Computed values

monoclinic AgAl2IS3 [Cm, monoclinic], cell parameters taken from AgGa2S3I / HSE / calculated smallest direct gap 2.887 eV
melt-quenched amorphous Ge–As–Te–Se (22 at.% Ge, 14 at.% As, 11 at.% Te and 53 at.% Se) / r²SCAN+rVV10 (remark: a learned potential made the glass; this method failed its lab check; its conductivities tend to be low) / Allen-Feldman thermal conductivity (100 K) 0.125 W/(m K) / Allen-Feldman thermal conductivity (150 K) 0.133 W/(m K) / Allen-Feldman thermal conductivity (200 K) 0.136 W/(m K) / Allen-Feldman thermal conductivity (250 K) 0.138 W/(m K) / Allen-Feldman thermal conductivity (400 K) 0.140 W/(m K) / Allen-Feldman thermal conductivity (500 K) 0.141 W/(m K)
cubic Mg4ScSr [F-43m, cubic], uniaxial strain ε = +1.6% along [110] / r²SCAN / lowest optical phonon at the zone centre (negative if imaginary) 113.6 cm⁻¹
Ba3Y2MoO9 [C2/c] / HSE / calculated least direct gap 3.42 eV / calculated band gap with spin-orbit coupling 3.38 eV
melt-quenched amorphous Ti0.49Hf0.28Ta0.23Ox / r²SCAN+rVV10 (remark: a learned potential made the glass) / Cahill-Pohl minimum thermal conductivity at 300 K 0.98 W/(m K) / Cahill-Pohl minimum thermal conductivity at high temperature 1.1 W/(m K) / longitudinal speed of sound 5.10 km/s / transverse speed of sound 2.69 km/s
orthorhombic In2Sn5 [Immm, orthorhombic] / WC (remark: doubtful: it includes the strain energy of another functional's geometry) / formation energy 0.0 eV/atom
B2 ErZn [Pm-3m, cubic] / r²SCAN (remark: metallic, and in good metals electrons carry most of the heat) / bulk over shear modulus 1.79 / longitudinal sound speed 3.71 km/s / transverse sound speed 2.10 km/s / mean sound speed 2.33 km/s / Debye temperature 249 K / minimum lattice thermal conductivity 0.57 W/(m K)
tetragonal Al2Fe2HfIr2Ti [P-4m2, tetragonal] / r²SCAN / volume 14 Å³/atom
monoclinic Ca3N6NpY2 [C2/m, monoclinic] / HSE / calculated band gap 2.8 eV
orthorhombic silicon dioxide [Ibam, orthorhombic], Si 2p3/2 core electrons / HSE / binding energy from the valence band top 98.98 eV
trigonal Br6Ca2Sn [P-31m, trigonal] / r²SCAN+rVV10 / rms displacement along one axis at 0 K (Ca) 0.059 Å / rms displacement along one axis at 0 K (Sn) 0.050 Å / rms displacement along one axis at 0 K (Br) 0.055 Å
monoclinic bismuth trisulfide [C2/m, monoclinic], mobile holes (h⁺) / r²SCAN + spin-orbit coupling (remark: The undoped crystal's own electrons and holes change the coefficient by 10 μV/K or more up to 10¹⁹ per cm³ at 600 K and up to 10²⁰ at 900 K, and the second set's often at heavier doping and lower temperature too. Those values, of which some even have their sign reversed, hang on the gap, and on giving electrons and holes the same relaxation time. r2SCAN usually makes a gap too narrow. HSE06 gives these bands a gap of 0.62 eV) / Seebeck coefficient at 600 K (doping 1e+18 per cm³) 36 μV/K / Seebeck coefficient at 600 K (doping 1e+19 per cm³) 387 μV/K / Seebeck coefficient at 600 K (doping 1e+20 per cm³) 220 μV/K / Seebeck coefficient at 600 K (doping 1e+21 per cm³) 84 μV/K
orthorhombic Br4KLiRb2 [Imma, orthorhombic] / r²SCAN + spin-orbit coupling / valence spin splitting 0.00 meV / valence spin splitting coefficient α 0.00 eV Å / conduction spin splitting 0.00 meV / conduction spin splitting coefficient α 0.00 eV Å
C8H6N2O2Te4 [P-1], +2% biaxial strain in the (010) plane / r²SCAN (remark: doubtful: the gap is so narrow that the bands may be crossed or inverted) / calculated band gap 0.0 eV
PtGaTaO6 [P42nm], at 300 K / r²SCAN / lattice thermal conductivity 14 W/(m K) / isotopically pure lattice thermal conductivity 14 W/(m K) / lattice thermal conductivity in 100 nm grains 7.7 W/(m K) / lattice thermal diffusivity 5.1 mm²/s / isochoric heat capacity 2.79 MJ/(m³ K) / heat capacity weighted anharmonic linewidth percent of frequency 1.3
cubic F6Fr2InSc [Fm-3m, cubic] / r²SCAN / energy above hull 26 meV/atom / density 5.76 g/cm³ / formation energy with spin-orbit coupling -3.267 eV/atom
monoclinic Ba2F2O9Ti4 [C2/m, monoclinic], missing Ti atom (VTi), Wyckoff 4i, x = 0.17, y = 0, z = 0.23, growth conditions giving the defect its lowest formation energy / r²SCAN with HSE06 band edges / formation energy with Fermi level at valence band top (charge +2) 3.25 eV / formation energy with Fermi level at valence band top (charge +1) 4.02 eV / formation energy with Fermi level at valence band top (charge 0) 5.17 eV / formation energy with Fermi level at valence band top (charge -1) 6.66 eV / formation energy with Fermi level at valence band top (charge -4) 12.66 eV
orthorhombic ordered LiI0.75Br0.25 [Pmn21, orthorhombic] / r²SCAN+rVV10 / energy above hull 7 meV/atom / cohesive energy 2.99 eV/atom / density 3.37 g/cm³ / formation energy with spin-orbit coupling -1.438 eV/atom
Nb3MoRu2 [P4/mmm], -2% biaxial strain in the (001) plane / GGA-PBEsol / density of states within about 0.2 eV of the Fermi level 0.807 states/eV per atom / mean in-plane stress, positive in tension -7.177 GPa
tetragonal Ba2S6SnTi [P4mm, tetragonal], -0.8% (001) biaxial strain / MGGAC / calculated band gap 0.3 eV
dehydroxylated pyrophyllite (Al2O11Si4), uniaxial strain ε = +1.5% along [010] / HSE06+D3(BJ) / lowest optical phonon at the zone centre (negative if imaginary) 93.20 cm⁻¹
triclinic CdHg2MnO6 [P-1, triclinic] / r²SCAN+U / electrons per atom (filled shells, O 2p) 4.9 / band centre from the valence band top (filled shells, O 2p) -3.36 eV
Co16Si7Zr6 G phase / r²SCAN / shear modulus 119 GPa / Young's modulus 297 GPa / Poisson ratio 0.25 / density 7.61 g/cm³ / hydrostatic bulk modulus 194 GPa / universal anisotropy index 0.04
monoclinic As2Ca2Rh [C2/m, monoclinic] / r²SCAN / mean Bader charge (Ca) 1.38 e / mean Bader charge (Rh) -0.56 e / mean Bader charge (As) -1.10 e